Computed values

Formula  Symmetry  Theory  Unit cell volume [Å³]  Number of atoms in the cell
Re2AgGa  P4/mmm  r²SCAN  59.79  4